Computed values

Calculations on HP-Bi2O3 (space group P31c) with DFT-r2SCAN (remark: signs depend on the cell's orientation) yield an electrons' part of the Pockels coefficient (r33) of 1.98 pm/V, an electrons' part of the Pockels coefficient (r51) of -0.32 pm/V, an electrons' part of the Pockels coefficient (r13) of -0.33 pm/V and an electrons' part of the Pockels coefficient (r11) of -0.52 pm/V.
Calculations on VMoSi4C6 (space group P3m1) with PET-OMat-S (machine-learned potential) yield an elastic constant C44 of 72.52 GPa, a Poisson's ratio (Hill average) of 0.280, a longitudinal speed of sound in a polycrystal of 9.059 km/s, a transverse speed of sound in a polycrystal of 5.008 km/s and an elastic Debye temperature of 745.3 K.
With DFT-r2SCAN, we obtain for BeCdSn2P4 (space group I-4) a largest shear thickness coupling k2 of 0.0 %, a largest clamped film e31f of 0.03 C/m² and a largest harvesting figure of 0 GPa.
With r²SCAN and HSE06, we obtain for Y2CuO4 (space group I4/mmm) an electronic permittivity of 4.51, an ionic permittivity of 13.6, a refractive index of 2.12, a birefringence of 0.276, a reflectance below the gap of 0.129 and an electronic polarisability of 11.1 Å³ per formula unit.